formula	space group	method	remark	result
MnFeNi	I4mm	DFT (r2SCAN)	not the ground state	total magnetic moment 6.69 μB per formula unit
Th2TcCuSb4	P-4m2	DFT (PBEsol)	-	total magnetization per formula unit 0.00 μ_B
RuSiP₃	No. 2	DFT (r2SCAN)	-	magnetic moment per formula unit 0.00 μB
Y₂MgHfO₆	No. 14	DFT (r2SCAN)	-	total spin moment 0.00 μB per formula unit
Ca₁₀Ti₉H₄O₂₆	No. 6	r2SCANh	-	total spin moment 0.00 μB per formula unit
VO₂	No. 63	mBEEF	other calculations of this phase find no net moment	net moment per formula unit 1.00 μB
La2BiFeO6	P-6m2	revPBE	another spin order may be lower	total spin moment 4.42 μB/formula unit
LiLa2RuO6	P21/c	hybrid DFT (HSE06)	-	magnetic moment per formula unit 0.00 μB
Fr₂Np₃O₈(TeO₃)₂	No. 2	r2SCAN+U	-	total magnetic moment per formula unit 0.00 μB
Tc₂FeRh	No. 119	DFT (r2SCAN)	-	net moment per formula unit 0.00 μB
Mn₂Ni₃Au₃	No. 115	LDA (VWN)	another spin order may be lower	magnetic moment 9.10 μB per formula unit
HgIn₂Se₃	No. 160	r2SCAN+rVV10	-	total spin moment per formula unit 0.00 μB
Y2NiOsC4	Pmm2	DFT (r2SCAN)	-	total magnetization per formula unit 0.00 μ_B
MnMoPtNi	Pmmm	DFT (PBEsol)	doubtful; another spin order may be lower	net moment 1.09 μB/formula unit
BaFeO₃	No. 194	DFT (LDA)	other calculations of this phase find no net moment	total magnetic moment 2.0 μB per formula unit
CaNi5As2	Immm	DFT (r2SCAN)	-	magnetic moment 0.90 μB per formula unit